Computed values

AlMnLa2O6 [No. 123] by MS2 (remark: doubtful: the run may have ended in a false, metastable or unconverged electronic or spin state; other calculations of this phase find no net moment) -> magnetic moment per formula unit 2.02 μB
MgAs2Cl2 [No. 164] by r2SCAN+rVV10 -> magnetic moment per formula unit 0.00 μB
Fe3MnGe2 [No. 38] by DFT-r2SCAN -> magnetic moment per formula unit 9.67 μB
Ni3Rb4F10 [No. 139] by r2SCAN+U -> magnetic moment per formula unit 0.00 μB
ZnO [P42/mnm] by DFT-r2SCAN -> magnetic moment per formula unit 0.00 μB
NiPt3O6 [Cmmm] by r2SCAN+U -> magnetic moment per formula unit 0.00 μB
MgCu2Se2 [No. 164] by DFT-r2SCAN -> magnetic moment per formula unit 0.00 μB
MgGaS2Cl [P-3m1] by r2SCAN+rVV10 -> magnetic moment per formula unit 0.00 μB
LiYbC2O6 [No. 15] by DFT-r2SCAN -> magnetic moment per formula unit 0.00 μB
YCrO4 [I41/amd] by DFT-HSE06 -> magnetic moment per formula unit 1.00 μB
La5N4F [No. 71] by DFT-r2SCAN -> magnetic moment per formula unit 0.00 μB
Ni3Th2P4 [No. 115] by DFT-r2SCAN -> magnetic moment per formula unit 0.00 μB
Tl4CaO3 [R-3m] by DFT-HSE06 -> magnetic moment per formula unit 0.00 μB
Mn3Cd2ZnTe6 [No. 149] by DFT-r2SCAN (remark: not the ground state) -> magnetic moment per formula unit 14.88 μB
Nb4SiB4 [Immm] by DFT-PBE -> magnetic moment per formula unit 0.00 μB
Pd6PtV [No. 123] by DFT-HSE06 (remark: another spin order may be lower) -> magnetic moment per formula unit 1.14 μB